Computed values

formula	symmetry	method	result
Zn6SSe4Te	P3m1, No. 156	PBEsol	unit cell volume 273.3 Å³; number of atoms in the cell 12; volume per atom 22.77 Å³
CuZrTaSe5	Cmc21, No. 36	r2SCAN+rVV10	unit cell volume 763.5 Å³; number of formula units Z 4
HfZrSe4	C2/m, No. 12	PBE+D3(BJ)	unit cell volume 291.8 Å³; number of atoms in the cell 12
Ga2AlNAs2	I-4m2, No. 119	PBE	unit cell volume 229.5 Å³; number of atoms in the cell 12
TiTaW2	Cmm2, No. 35	PBEsol	unit cell volume 129.8 Å³; number of formula units Z 2
Zr5Te4	I4/m, No. 87	r2SCAN+rVV10	unit cell volume (Z = 2) 450.9 Å³; volume per atom 25.05 Å³
Hg2CrO3	C2/c	PBE+U	unit cell volume (Z = 8) 713.8 Å³
D022 TiAl3	I4/mmm	vdW-DF-cx	unit cell volume 125.7 Å³; number of formula units Z 2
CoNi4Pd3	Cmmm	HSE06	unit cell volume (16 atoms) 211.8 Å³; volume per atom 13.23 Å³
KSnP	P63mc, No. 186	PBEsol	unit cell volume 173.0 Å³; number of atoms in the cell 6
CaNiTeO6	P312, No. 149	r2SCAN+U	unit cell volume (9 atoms) 109.4 Å³
Ga2InN3	I4/mmm, No. 139	PBEsol	unit cell volume (12 atoms) 127.4 Å³; volume per atom 10.61 Å³